Computed values

- tetragonal ordered AlP$_{0.5}$As$_{0.5}$ (P-4m2): GFN1-xTB (tight binding) softest optical mode frequency at q = 0 (negative if unstable) 58.68 cm^-1
- tetragonal MoSi$_2$: r2SCAN meta-GGA enthalpy of formation -0.5 eV atom⁻¹; vs observed: formation enthalpy = -31.48 kcal/mol (298 K)